| compound | space group | method | result |
|---|---|---|---|
| tetragonal ZnCN2 (zinc carbodiimide) | I-42d | r2SCAN | avg. on-site spring constant k of Zn 164 N/m; avg. on-site spring constant k of C 898 N/m; avg. on-site spring constant k of N 537 N/m |
| monoclinic Mg-Pt-Zn compound Mg8PtZn2 | C2/m | r2SCAN | formation energy from the elements -0.2 eV atom⁻¹ |